Calculated properties

[DFT (r2SCAN)] tetragonal Nb4WMo5 (P4/mmm): minimum W–Mo interatomic distance = 2.75 Å, minimum Nb–Mo interatomic distance = 2.78 Å
[r2SCAN+rVV10] TaV2Te6 (C2/m): minimum V–Te interatomic distance = 2.69 Å, minimum Ta–Te interatomic distance = 2.78 Å
[r2SCAN+rVV10] orthorhombic KCoUSe3 (Cmcm): minimum Co–Se interatomic distance = 2.40 Å, minimum U–Se interatomic distance = 2.82 Å, minimum K–Se interatomic distance = 3.26 Å
[r2SCAN+rVV10] triclinic C19H38O7 (P1): minimum H–O interatomic distance = 0.97 Å, minimum C–H interatomic distance = 1.08 Å, minimum C–O interatomic distance = 1.42 Å, minimum C–C interatomic distance = 1.51 Å